First-principles data

Crystal; Symmetry; Method; Remark; Total spin moment [μB/formula unit]
PdPt; P6_3/mmc; r²SCAN; -; 0.7
La3MnBi5; P63/mcm; PBE; -; 3.66
CsMnAu5Zn2; P1; r²SCAN; -; 4.42
A15 V3Ge; Pm-3n; PBEsol; -; 0.00
SrMnSn; P4/nmm; PBEsol; -; 0.00
LaCu2InO5; Pna21; r²SCAN; -; 0.00
Ti4C3N; R-3m; r²SCAN; -; 0.00
GeSiO4; C2; HSE06; -; 0.00
V2SbTe2; P63/mmc; rev-vdW-DF2; another spin order may be lower; 2.82
Sm2SeS2; Immm; r2SCAN+rVV10; 4f moments left out; 0.00
Sr2SbI; P63/mmc; r2SCAN+rVV10; -; 0.00
Mn3NbO8; Cmmm; r²SCAN; -; 0.00
BaInAs; Pnma; r²SCAN; -; 0.00
CuSb2Xe4F20; I-4; r2SCAN+rVV10; the magnetic order is undecided; 1.00
B19 TiPd; Pmma; B3LYP; in its own antiferromagnetic order; 0.00
ZrMnIr; Imma; MS-PBEl; -; 0.00
CaAs2O6; C2/c; r²SCAN; -; 0.00
Au2SnF8; P-1; r2SCAN+rVV10; -; 0.00
Cr2OSBr2; Pmmn; TM; another spin order may be lower; 6.00
Ti3Cu4; I4/mmm; r²SCAN; -; 0.46
Fe6Ge2B; P-62m; r²SCAN; -; 13.71
B1 NpSe; -; r²SCAN; another spin order may be lower; 4.12
Mn5Si3N8; P-4; r²SCAN; -; 3.00
NiAlBO4; Pnma; r2SCAN+U; -; 0.00
LiI·H2O; Amm2; r²SCAN; -; 0.00
LuYSc2O6; R-3; r²SCAN; -; 0.00
Hf2Nb3; I4/mmm; r²SCAN; -; 0.00
Ti6GaSbH2; P4/mmm; r²SCAN; -; 0.00
Sr5Ca6La; Immm; r²SCAN; -; 0.00
Ba3SrCaO(O2)4; P4/nmm; r²SCAN; -; 0.00
Ge2TeI2; P-3m1; r2SCAN+D4; -; 0.00
AlSbTeSe2; Pnma; r2SCAN+rVV10; -; 0.00